First-principles data

Formula	Method	Electron density-of-states effective mass (HSE06) [m_0]
senarmontite (diantimony trioxide)	HSE06 with spin-orbit coupling where it matters, at 300 K	0.95